{"formula": "Sn2AsBr", "sg": "Pmn21", "case": "sheet, 1 layer", "xc": "vdW-DF-cx", "surface ionization potential [eV]": 5.23}
{"formula": "ordered Sn₀.₂₅Ge₀.₇₅S₀.₅Se₀.₅", "sg": "Pm, no. 6", "case": "two-dimensional structure, 1 layer", "xc": "DFT-LDA", "remark": "doubtful", "surface ionization potential [eV]": 5.12}